DFT results

Formula; Space group; System; Method; Result
Ti0.5Zn0.5NiSb; F-43m; random alloy; DFT (r2SCAN); formation energy -0.46 eV per atom
ScW2N4; Pnnm; -; DFT (r2SCAN); "ρ 9.80 g/cm³; cohesion energy 6.63 eV per atom; DOS at EF 0.32 per eV per atom"